La<sub>3</sub>Te<sub>4</sub> in C2/m was studied in DFT-r2SCAN, where its total magnetic moment equals 0.00 μB per formula unit.

Within HSE06+D3, InSiTe<sub>3</sub> in R-3 is found to have a magnetic moment of 0.00 μB per formula unit.

manganese chromite in Pnma was studied in r²SCAN+U, where its total magnetic moment equals 0.00 μB/formula unit.

ZnCuNaS<sub>2</sub> in P2<sub>1</sub>/m was studied in HSEsol, where its magnetic moment equals 0.00 μB/formula unit.

Within HSE06+D3, LiCsO in R-3m is found to have a total magnetic moment per formula unit of 0.00 μB.

Within DFT-r2SCAN, Nb<sub>2</sub>S<sub>3</sub> in Pc is found to have a net magnetic moment per formula unit of 0.00 μB.

Within DFT-HSE06, fischesserite AuAg<sub>3</sub>Se<sub>2</sub> is found to have a net moment of 0.00 μB/formula unit.

Pd<sub>2</sub>Ni<sub>3</sub>Co<sub>2</sub>Fe in Pm was studied in DFT-PBEsol (remark: another spin order may be lower), where its net magnetic moment equals 8.80 μB/formula unit.

Within DFT-r2SCAN, Zr<sub>3</sub>ThN in Pmn2<sub>1</sub> is found to have a total magnetic moment per formula unit of 0.00 μB.

Within DFT-r2SCAN, Ba2PdMoTe4 in P21/m is found to have a net moment per formula unit of 0.00 μB.

GaCo<sub>2</sub>LiSe<sub>4</sub> in I-42m was studied in ωB97X, where its magnetic moment per formula unit equals 0.00 μB.

Within DFT-PBE, Au<sub>3</sub>Pd<sub>5</sub>Th<sub>6</sub> in R3 is found to have a total magnetic moment of 0.00 μB per formula unit.